DFT results

1. Ti2CuIn (P4/mmm): r²SCAN mean Bader basin volume (Ti) 12.5 Å³, mean Bader basin volume (Cu) 18.3 Å³, mean Bader basin volume (In) 23.7 Å³
2. K2CuNbSe4 (Fddd, no. 70), (010) slab, thickness t = 6.7 Å: PBEsol surface ionization energy 4.49 eV
3. Rb2Ti(IO3)6 (R-3, no. 148), calculated at 600 K: r²SCAN frequency below which heat is carried in 100 nm grains (50%) 39 cm-1, frequency below which heat is carried in 100 nm grains (90%) 319 cm-1
4. 1T-TiS2 (P-3m1): r2SCAN+rVV10 thermal pressure at 300 K (a) 3.4 MPa/K, thermal pressure at 300 K (b) 3.4 MPa/K, thermal pressure at 300 K (c) 1.4 MPa/K